First-principles data

## ThNiAs (space group I41md)
r2SCAN results
ε2^inter(0.5 eV): 24
ε2^inter(0.75 eV): 26
ε2^inter(1 eV): 21
ε2^inter(1.25 eV): 24
ε2^inter(1.5 eV): 17
ε2^inter(2 eV): 18